compound, symmetry, case, functional, result, experiment
In₅AuBa, "P4/mmm, no. 123", -, r²SCAN, energy above hull (E_hull) 138 meV atom⁻¹; atomisation energy per atom 2.84 eV per atom; density of states at the Fermi level 0.42 per eV per atom; unrenormalised electronic heat capacity coefficient 7.00 mJ/(mol K²); calculated density 7.84 g/cm3; ΔH_f (incl. SOC) -0.350 eV per atom, -
TiSi3O8, P2/m, -, PET-OMAD-S (machine-learned potential), frequency of the lowest Γ-point optical mode (negative values denote imaginary frequencies) 147.1 cm⁻¹; α_V/3 (300 K) 5.204 ppm/°C; thermodynamic Grüneisen parameter γ_th at 300 K 1.342; isobaric heat capacity C_p at T = 300 K 187.6 J/(mol K); S at 298.15 K 129.2 J/(mol K), -
VTaHf, "Imma, no. 74", -, PBEsol+DMFT, electronic specific heat coefficient 20.655 mJ/(mol K²), -
V₂Ta₄C₃As₃, "C2/c, no. 15", -, r²SCAN, energy above hull (E_hull) 23 meV atom⁻¹; atomisation energy per atom 6.70 eV per atom; density of states at the Fermi level 0.45 per eV per atom; unrenormalised electronic heat capacity coefficient 12.7 mJ/(mol K²); calculated density 11.17 g/cm3; ΔH_f (incl. SOC) -0.647 eV per atom, -
RuPdYO₆, "P2₁/m, no. 11", -, "a learned potential, harmonic, at constant volume, without any electrons' part, on a structure that the potential relaxed and DFT didn't", harmonic heat capacity at 298 K by a learned potential 167.4 J/(mol K), -
CoCu3Al4, P4/mmm, -, "r2SCAN, harmonic", "vibrational contribution to the entropy at 298 K using the r²SCAN functional 217.6 J/(mol K); highest Γ-point phonon frequency without LO-TO splitting (r2SCAN) 393 cm⁻¹; softest unstable phonon frequency calculated with the r2SCAN functional (negative, or 0 if there is none) 0 cm⁻¹; minimum optical phonon frequency at q = 0 (r2SCAN, imaginary given as negative) 105 cm⁻¹; mode-averaged phonon frequency ω_avg from the r2SCAN meta-GGA 223 cm⁻¹; r2SCAN-calculated energy of zero-point motion 41.5 meV atom⁻¹", -
sulvanite-type VCu₃Te₄, -, -, PET-OMAD-S (machine-learned potential), frequency of the lowest Γ-point optical mode (negative values denote imaginary frequencies) 51.97 cm⁻¹; α_V/3 (300 K) 6.973 ppm/°C; thermodynamic Grüneisen parameter γ_th at 300 K 0.401; isobaric heat capacity C_p at T = 300 K 190.08 J/(mol K); S at 298.15 K 312.40 J/(mol K), -
Ag₂SiO₃, "P2₁2₁2₁, no. 19", -, "r2SCAN, harmonic", "upper bound over lower bound of the lowest forbidden phonon frequency range (DFT-r2SCAN, 1 if there is none) 1.09; r2SCAN-calculated energy of zero-point motion 68.1 meV atom⁻¹; vibrational contribution to the entropy at 298 K using the r²SCAN functional 153.0 J/(mol K)", standard entropy 177.49 J/(mol K)
SmOF, R-3m, -, r²SCAN, heat capacity at constant volume (50 K) 10.2 J/(mol K); heat capacity at constant volume (100 K) 29.1 J/(mol K); heat capacity at constant volume (200 K) 53.1 J/(mol K); heat capacity at constant volume (298 K) 63.0 J/(mol K); heat capacity at constant volume (600 K) 71.4 J/(mol K); heat capacity at constant volume (1000 K) 73.5 J/(mol K), -
Ni14CuGa, Amm2, -, r²SCAN, energy above hull (E_hull) 39 meV atom⁻¹; atomisation energy per atom 4.52 eV per atom; density of states at the Fermi level 1.07 per eV per atom; unrenormalised electronic heat capacity coefficient 40.2 mJ/(mol K²); calculated density 9.24 g/cm3, -
Y2PtAu, Amm2, -, r²SCAN, energy above hull (E_hull) 10 meV atom⁻¹; atomisation energy per atom 5.49 eV per atom; density of states at the Fermi level 0.57 per eV per atom; unrenormalised electronic heat capacity coefficient 5.36 mJ/(mol K²); calculated density 10.31 g/cm3; ΔH_f (incl. SOC) -1.157 eV per atom, -
NbNi2, I4/mmm, "(001) surface, 3.9 Å film", PBEsol+DMFT, electronic specific heat coefficient 11.499 mJ/(mol K²), -